DFT results

| Crystal | Symmetry | System | Functional | Result |
|---|---|---|---|---|
| (010)-oriented Cd12Hg5GeSe6S12 surface | Cm | - | r2SCAN+rVV10 | E_surf 0.41 J m⁻² |
| Mg2SrN2 | P-3m1 | strontium-on-magnesium antisite defect (Sr(Mg)), in the growth regime where the defect forms most readily | r2SCAN with HSE06 band edges | formation energy in the +1 charge state with the Fermi level at the valence band maximum 1.16 eV; formation energy in the 0 charge state with the Fermi level at the valence band maximum 1.59 eV |